First-principles data

Calculations on Fr2NaLaBr6 (Fm-3m) with r2SCAN+rVV10 yield a highest nuclear quadrupole resonance frequency of bromine of 15.8 MHz. Calculations on cubic Ba<sub>2</sub>CaAuO<sub>6</sub> (Fm-3m) with r2SCAN meta-GGA yield a highest nuclear quadrupole resonance frequency of oxygen of 2.47 MHz. With r2SCAN+rVV10, we obtain for trigonal Ra<sub>2</sub>H<sub>2</sub>S (P-3m1) a highest nuclear quadrupole resonance frequency of sulfur of 0.087 MHz. With r2SCAN meta-GGA, we obtain for NaLuRuH6 (F-43m) a highest nuclear quadrupole resonance frequency of hydrogen of 0.050 MHz.